Calculated properties

[r²SCAN] Sr3CdTa2O9 (C2): Cd 4d orbital occupancy per atom = 9.9, mean energy of the filled cadmium 4d states measured from the valence band edge = -6.13 eV, Ta 5d orbital occupancy per atom = 2.4, mean energy of the filled tantalum 5d states measured from the valence band edge = -3.44 eV, O 2p orbital occupancy per atom = 5.1, mean energy of the filled oxygen 2p states measured from the valence band edge = -1.99 eV
[r²SCAN] CaH4As2O8 (P-1): H 1s orbital occupancy per atom = 0.3, mean energy of the filled hydrogen 1s states measured from the valence band edge = -6.42 eV, As 4s orbital occupancy per atom = 0.5, mean energy of the filled arsenic 4s states measured from the valence band edge = -8.44 eV, As 4p orbital occupancy per atom = 1.2, mean energy of the filled arsenic 4p states measured from the valence band edge = -4.40 eV
[r²SCAN] Hg2PO3F (Ibam, No. 72): F 2p orbital occupancy per atom = 5.5, mean energy of the filled fluorine 2p states measured from the valence band edge = -5.86 eV
[r²SCAN] scheelite-type LiLuF4: Lu 5d orbital occupancy per atom = 0.9, mean energy of the filled lutetium 5d states measured from the valence band edge = -2.85 eV, Lu 4f orbital occupancy per atom = 14, mean energy of the filled lutetium 4f states measured from the valence band edge = -0.25 eV, F 2p orbital occupancy per atom = 5.6, mean energy of the filled fluorine 2p states measured from the valence band edge = -2.00 eV
[r²SCAN] EuGa2(SeO3)4 (P2/m, No. 10): Eu 5d orbital occupancy per atom = 0.7, mean energy of the filled europium 5d states measured from the valence band edge = -6.87 eV, Eu 4f orbital occupancy per atom = 6.9, mean energy of the filled europium 4f states measured from the valence band edge = -0.14 eV, Ga 4s orbital occupancy per atom = 0.5, mean energy of the filled gallium 4s states measured from the valence band edge = -10.66 eV
[r2SCAN+U] RbCrAs2O7 (P-1, No. 2): Rb 4p orbital occupancy per atom = 6.0, mean energy of the filled rubidium 4p states measured from the valence band edge = -9.01 eV, Cr 3d orbital occupancy per atom = 4.0, mean energy of the filled chromium 3d states measured from the valence band edge = -1.90 eV, As 4s orbital occupancy per atom = 0.5, mean energy of the filled arsenic 4s states measured from the valence band edge = -9.31 eV
[r²SCAN] Bi2CdNpO8 (Cmmm, No. 65): Bi 6s orbital occupancy per atom = 1.5, centroid of the occupied Bi 6s PDOS (E_F = 0) = -9.00 eV, Bi 6p orbital occupancy per atom = 1.1, centroid of the occupied Bi 6p PDOS (E_F = 0) = -4.87 eV, Cd 4d orbital occupancy per atom = 9.9, centroid of the occupied Cd 4d PDOS (E_F = 0) = -7.31 eV
[r2SCAN+U+rVV10] K2NaVI6 (R-3, No. 148): K 3p orbital occupancy per atom = 6.0, mean energy of the filled potassium 3p states measured from the valence band edge = -12.98 eV, V 3d orbital occupancy per atom = 3.5, mean energy of the filled vanadium 3d states measured from the valence band edge = -1.71 eV, I 5p orbital occupancy per atom = 5.5, mean energy of the filled iodine 5p states measured from the valence band edge = -1.42 eV
[r²SCAN] Mg3Zn3As4 (Cm): Zn 3d orbital occupancy per atom = 10, mean energy of the filled zinc 3d states measured from the valence band edge = -7.21 eV, As 4s orbital occupancy per atom = 1.8, mean energy of the filled arsenic 4s states measured from the valence band edge = -10.89 eV, As 4p orbital occupancy per atom = 4.9, mean energy of the filled arsenic 4p states measured from the valence band edge = -2.56 eV
[r²SCAN] Cu4ZrSe4 (I-42m, No. 121): Cu 3d orbital occupancy per atom = 9.8, mean energy of the filled copper 3d states measured from the valence band edge = -1.94 eV, Zr 4d orbital occupancy per atom = 3.1, mean energy of the filled zirconium 4d states measured from the valence band edge = -3.09 eV, Se 4p orbital occupancy per atom = 4.7, mean energy of the filled selenium 4p states measured from the valence band edge = -3.49 eV
[r2SCAN+rVV10] Rb2CuIrCl6 (P-3m1, No. 164): Rb 4p orbital occupancy per atom = 6.0, mean energy of the filled rubidium 4p states measured from the valence band edge = -11.10 eV, Cu 3d orbital occupancy per atom = 9.9, mean energy of the filled copper 3d states measured from the valence band edge = -0.59 eV, Ir 5d orbital occupancy per atom = 7.5, mean energy of the filled iridium 5d states measured from the valence band edge = -3.28 eV
[r2SCAN+rVV10] Th(C2O4)2·2H2O (C2/c, No. 15): C 2p orbital occupancy per atom = 1.9, mean energy of the filled carbon 2p states measured from the valence band edge = -6.34 eV, O 2p orbital occupancy per atom = 4.7, mean energy of the filled oxygen 2p states measured from the valence band edge = -3.30 eV
[r²SCAN] Sc2AgAl8 (P4/mmm): Sc 3d orbital occupancy per atom = 2.2, centroid of the occupied Sc 3d PDOS (E_F = 0) = -2.22 eV, Ag 4d orbital occupancy per atom = 9.6, centroid of the occupied Ag 4d PDOS (E_F = 0) = -7.06 eV, Al 3p orbital occupancy per atom = 2.2, centroid of the occupied Al 3p PDOS (E_F = 0) = -3.79 eV
[r²SCAN] Rh6ZnAs4 (P-6m2, No. 187): As 4p orbital occupancy per atom = 3.4, centroid of the occupied As 4p PDOS (E_F = 0) = -5.11 eV
[r²SCAN] Cu3Ag2Zn4 (C2/m, No. 12): Cu 3d orbital occupancy per atom = 9.8, centroid of the occupied Cu 3d PDOS (E_F = 0) = -3.13 eV, Ag 4d orbital occupancy per atom = 9.8, centroid of the occupied Ag 4d PDOS (E_F = 0) = -5.64 eV, Zn 3d orbital occupancy per atom = 10, centroid of the occupied Zn 3d PDOS (E_F = 0) = -7.82 eV
[r²SCAN] Rh2SbAs (Pmc2_1, No. 26): As 4s orbital occupancy per atom = 1.7, centroid of the occupied As 4s PDOS (E_F = 0) = -12.08 eV, As 4p orbital occupancy per atom = 3.3, centroid of the occupied As 4p PDOS (E_F = 0) = -4.66 eV